First-principles data

When BaSiO3 (P212121) is calculated with HSE06, the cell volume V is 323.6 Å³ and the number of formula units Z is 4.